Calculated properties

## AuRhGe2S6 (space group C2/c)
r²SCAN+rVV10 results
volume of the conventional unit cell: 844.8 Å³
number of atoms in the cell: 40
volume per atom: 21.12 Å³

## MnRuAs (space group P6̄2m)
DFT-r2SCAN results
volume of the conventional unit cell: 132.8 Å³
number of atoms in the cell: 9
volume per atom: 14.76 Å³

## Ba4Zn2Bi3Sb (space group Cm)
DFT-PBEsol results
volume of the conventional unit cell (Z = 2): 728.4 Å³
volume per atom: 36.42 Å³

## PtGaSi (space group R3̄m)
DFT-r2SCAN results
volume of the conventional unit cell (hexagonal axes): 298.4 Å³
number of atoms in the cell: 18
volume per atom: 16.58 Å³

## LiMnCrF₆ (space group P4₂nm)
DFT-r2SCAN results
volume of the conventional unit cell: 204.7 Å³
number of formula units Z: 2
volume per atom: 11.37 Å³

## KTi₂OTe₂ (space group P4/mmm)
DFT-r2SCAN results
volume of the conventional unit cell (Z = 1): 142.4 Å³
volume per atom: 23.73 Å³

## AgAu6Al2 (space group C2/m)
DFT-r2SCAN results
volume of the conventional unit cell (18 atoms): 340.4 Å³
volume per atom: 18.91 Å³

## LiCoSi (space group P4/nmm)
DFT-r2SCAN results
volume of the conventional unit cell (Z = 2): 84.18 Å³

## W2MoS6 (space group Cm)
rev-vdW-DF2 results
volume of the conventional unit cell (Z = 2): 322.2 Å³

## ZrMo3Se2Te6 (space group P3m1)
vdW-DF2 results
volume of the conventional unit cell: 351.8 Å³
number of formula units Z: 1

## ordered CdS₀.₅Se₀.₅ (space group Pmm2)
DFT-PBEsol results
volume of the conventional unit cell: 316.3 Å³
number of atoms in the cell: 12

## rhombohedral potassium niobate
DFT-PBEsol results
volume of the conventional unit cell (hexagonal axes): 192.5 Å³
number of atoms in the cell: 15

## Ba₂In₇Sn (space group P4̄m2)
DFT-r2SCAN results
volume of the conventional unit cell: 306.5 Å³
number of atoms in the cell: 10
volume per atom: 30.65 Å³

## AgNdS₂ (space group P2₁/c)
DFT-PBE results
volume of the conventional unit cell (16 atoms): 354.9 Å³

## K₂ThBr₆ (space group P3̄1m)
r²SCAN+D3(BJ) results
volume of the conventional unit cell (9 atoms): 358.2 Å³

## GdIr2Si2 (space group P4/nmm)
DFT-r2SCAN results
volume of the conventional unit cell: 167.3 Å³
number of atoms in the cell: 10